First-principles data

AcTiO3 (space group Pm-3m)
functional: r2SCAN meta-GGA
crystal density: 8.40 g/cm³
E_hull (compound itself excluded from the hull): 5 meV/atom
cohesive energy per atom: 6.85 eV/atom
density of states at the Fermi level: 0.35 per eV per atom

CsCl-type CaCd
functional: r²SCAN+rVV10
crystal density: 4.64 g/cm³
E_hull (compound itself excluded from the hull): -40 meV/atom
cohesive energy per atom: 2.14 eV/atom
density of states at the Fermi level: 0.58 per eV per atom